DFT results

| compound | space group | case | functional | remark | result |
|---|---|---|---|---|---|
| Cu5OsSc6 | Immm | - | r2SCAN meta-GGA | - | intraband plasma energy at the r2SCAN level 4.43 eV; r2SCAN resistivity of a square wire of width 8 nm at room temperature 29.1 μΩ-cm; phonon-limited resistivity at 77 K from the Ziman formula (r2SCAN) 4.68 μΩ-cm; Drude mean free time of electrons at room temperature from the r2SCAN functional 9.3 fs; temperature coefficient of resistivity (TCR) due to electron-phonon scattering at room temperature, calculated with r2SCAN 0.357 % per K; resistivity anisotropy ρ_max/ρ_min (r2SCAN) 1.68 |
| RhNbTaTi | P4mm | - | r2SCAN meta-GGA | - | orbital-resolved DOS at EF for Ti 3d (eV⁻¹ per Ti atom) 0.59; orbital-resolved DOS at EF for Ta 5d (eV⁻¹ per Ta atom) 0.46; orbital-resolved DOS at EF for Nb 4d (eV⁻¹ per Nb atom) 0.62; orbital-resolved DOS at EF for Rh 4d (eV⁻¹ per Rh atom) 0.43 |
| ZnGd2O4 (100) surface | C2/m | O termination above O and Gd, from the bulk band edges | r2SCAN meta-GGA | - | valence band maximum below the vacuum level 6.30 eV |
| Ag15In4Al | P4/mmm | - | r2SCAN meta-GGA | - | E_form -0.04 eV atom⁻¹ |
| W4MoCr | P4/mmm | - | r2SCAN meta-GGA | - | unscreened free-carrier plasma energy ħω_p 6.65 eV; minimum unscreened ħω_p over polarizations 6.57 eV; lowest plasmon energy 15.92 eV; total solar absorptance of an opaque surface 37 %; light transmittance τv of a 10 nm layer 16 %; width of the photon-energy range with hyperbolic dispersion 0.00 eV |
| ZnAgPS4 | Pna21 | - | r2SCAN meta-GGA | without LO-TO splitting | highest Γ-point phonon frequency 566 cm^-1 |
| OsNaOCl4 | C2/m | - | optB88-vdW | doubtful | total magnetic moment per atom 0.02 Bohr magnetons per atom |
| Fe13CoIr2 | P4/mmm | - | DFT (PBEsol) | - | computed E_gap 0.00 eV |
| Zn3Pt12Ge | P4/mmm | - | r2SCAN meta-GGA | - | density of electronic states at εF 0.82 per eV per atom |
| defect chalcopyrite cobalt thiogallate | - | - | r2SCAN meta-GGA | - | E_form -0.74 eV atom⁻¹ |
| U2AsON | P3m1 | - | r2SCAN meta-GGA | - | total magnetic moment per atom 0.80 Bohr magnetons per atom |
| C6F8O4 | P-1 | uniaxial strain ∥ [100]: +3% | rVV10 | - | energy relative to the unstrained structure 0.553 meV/atom; uniaxial stress (+ tensile, − compressive) 0.474 GPa |